Calculated properties

Ca₃Fe₉O₁₆ (Cm) | r²SCAN+U (remark: the magnetic order is undecided) | net magnetization 0.6 μ_B/atom
ScMgGe (Pnma) | PBE | net magnetization 0.0 μ_B/atom
NaBe₄AlP₄ (I4̄m2) | r²SCAN+rVV10 | net magnetization 0.0 μ_B/atom
Ag₂PtBr₆ (R3̄) | rev-vdW-DF2 | net magnetization 0.0 μ_B/atom
KRh₂B₂ (Fddd) | r2SCAN | net magnetization 0.0 μ_B/atom
La2Ni12Zn5 (R32) | r2SCAN | net magnetization 0.0 μ_B/atom
NaAuGe (Imm2) | r2SCAN | net magnetization 0.0 μ_B/atom
ScAl3O3N2 (P63/mmc) | r2SCAN | net magnetization 0.0 μ_B/atom